Simulation summary

Mo<sub>5</sub>Ni (P-6m2)
functional: DFT (PBE)
conventional cell volume (6 atoms): 91.41 Å³

PdGe (P2<sub>1</sub>3)
functional: DFT (PBEsol)
unit cell volume: 123.1 Å³
number of atoms in the cell: 8

Zn2BeSi3N6 (Pna21)
functional: hybrid DFT (HSE06)
conventional cell volume: 462.7 Å³
number of formula units Z: 4
volume per atom: 9.640 Å³

AgSbTe<sub>2</sub> (I-42d)
functional: r²SCAN+rVV10
conventional cell volume (Z = 4): 582.4 Å³

Al<sub>6</sub>N<sub>5</sub>P (P3m1)
functional: DFT (PBEsol)
unit-cell volume: 140.9 Å³
number of formula units Z: 1
volume per atom: 11.74 Å³

K<sub>2</sub>CuInP<sub>2</sub> (Ibam)
functional: r²SCAN+rVV10
volume of the unit cell (24 atoms): 557.3 Å³

Ba<sub>3</sub>NiO<sub>4</sub> (I4/mmm)
functional: PET-MAD-S 1.6 (machine-learned potential)
volume of the unit cell (Z = 2): 276.6 Å³

Mg<sub>3</sub>SnO<sub>4</sub> (C2/m)
functional: DFT (PBE)
unit cell volume: 190.0 Å³
number of formula units Z: 2

Nb<sub>2</sub>AlB<sub>6</sub> (P6/mmm)
functional: DFT (r2SCAN)
unit cell volume (Z = 1): 80.55 Å³

TaRuCoAl (Pmmm)
functional: DFT (PBEsol)
unit cell volume: 54.59 Å³
number of formula units Z: 1

Li<sub>5</sub>PtZn<sub>2</sub> (Pbam)
functional: DFT (r2SCAN)
volume of the conventional unit cell: 236.5 Å³
number of formula units Z: 2

ordered In<sub>0.5</sub>Ga<sub>0.5</sub>BN<sub>2</sub> (I-42m)
functional: DFT (PBEsol)
volume of the conventional unit cell: 146.1 Å³
number of atoms in the cell: 16

Ca2SnTe3 (Immm)
functional: DFT (r2SCAN)
unit cell volume: 392.8 Å³
number of atoms in the cell: 12

RhPt3 (Pmmm)
functional: r²SCAN+rVV10
unit cell volume: 58.94 Å³
number of atoms in the cell: 4

MnCo<sub>3</sub> (P4/mmm)
functional: DFT (PBEsol)
cell volume (4 atoms): 44.16 Å³
volume per atom: 11.04 Å³

NaFeF<sub>3</sub> (Pnma)
functional: DFT (r2SCAN)
cell volume (Z = 4): 240.6 Å³